1. BeZn₄S₄Se in R3m, rhombohedral: DFT (PBEsol) unit-cell volume (hexagonal axes) 564.9 Å³, number of formula units Z 3
2. Au3AgBi2 in I4/mmm: OFR2 cell volume V (12 atoms) 279.7 Å³, volume per atom 23.31 Å³
3. Li₂H₂SO₅ in P2₁, monoclinic: DFT (PBEsol) volume of the unit cell (20 atoms) 206.1 Å³
4. GaAl₂BP₄ in Imm2, orthorhombic: r2SCAN meta-GGA unit-cell volume (Z = 2) 294.4 Å³
5. FrNi₂Se₃ in R3̄m, rhombohedral: r²SCAN+rVV10 conventional cell volume (hexagonal axes) 919.1 Å³, number of atoms in the cell 36, volume per atom 25.53 Å³
6. SrCaCuAs₂ in Cmc2₁, orthorhombic: r2SCAN meta-GGA volume of the conventional unit cell (20 atoms) 487.0 Å³, volume per atom 24.35 Å³
7. TmSb in Fm-3m: MACE-MPA-0 (machine-learned potential) unit cell volume 231.6 Å³, number of formula units Z 4
8. Hg2AlBiO6 in R3: MACE-MPA-0 (machine-learned potential) unit cell volume (hexagonal axes) 405.1 Å³, number of formula units Z 3
9. Al₂InGa₃As₂Sb₄ in C2, monoclinic: HSE12s unit cell volume 535.7 Å³, number of formula units Z 2
10. AgInSn in F4̄3m, cubic: DFT-LDA conventional cell volume 277.7 Å³, number of formula units Z 4
11. Pt6SbP in I4mm: DFT (PBE) unit-cell volume 265.4 Å³, number of formula units Z 2, volume per atom 16.59 Å³
12. KTaN₂ in Pna2₁, orthorhombic: DFT (PBE) cell volume (Z = 4) 304.5 Å³
13. Mg₂HgO₃ in R3̄m, rhombohedral: HSE06 hybrid DFT unit cell volume (hexagonal axes, Z = 3) 212.6 Å³
14. LiBSe₂ in P3m1, trigonal: DFT-LDA unit-cell volume (Z = 1) 68.77 Å³
15. Cu₃MoCl₆ in R3̄, rhombohedral: r²SCAN+rVV10 unit cell volume (hexagonal axes, Z = 6) 1456 Å³
16. TlGaSeTe in P3m1, trigonal: PET-OMat-S+D3(BJ) (machine-learned potential) volume of the conventional unit cell 481.9 Å³, number of formula units Z 4
17. Ag₂CdO₄ in I4₁/a, tetragonal: r2SCAN meta-GGA unit cell volume 346.4 Å³, number of atoms in the cell 28, volume per atom 12.37 Å³
18. TiTaRu₂ in P4/mmm, tetragonal: DFT (PBEsol) cell volume V (4 atoms) 59.01 Å³
19. CaO in Cmcm, orthorhombic: DFT (PBEsol) unit cell volume 234.4 Å³, number of formula units Z 8
20. K₂MoOF₅ in I4mm, tetragonal: PET-OMat-S (machine-learned potential) volume of the unit cell (18 atoms) 327.2 Å³
21. KLaS₂ in R3̄m, rhombohedral: DFT (PBEsol) unit cell volume (hexagonal axes) 338.2 Å³, number of atoms in the cell 12
22. GaRu₃C in Pm3̄m, cubic: DFT (PBE) cell volume V (Z = 1) 64.87 Å³
23. Cs₂Co₂O₅ in C2/m, monoclinic: r²SCAN+U unit cell volume (18 atoms) 310.0 Å³, volume per atom 17.22 Å³
24. Cu₂GaAlS₄ in C2, monoclinic: MACE-MPA-0 (machine-learned potential) volume of the unit cell 303.8 Å³, number of formula units Z 2